| Crystal | Space group | Functional | Result |
|---|---|---|---|
| PtFe2Pd | P4/mmm, no. 123 | mBEEF | unit-cell volume 54.00 Å³; number of atoms in the cell 4 |
| GeSnS2Te2 | P3m1, no. 156 | HSE06+D3(BJ) | unit-cell volume 145.2 Å³; number of formula units Z 1 |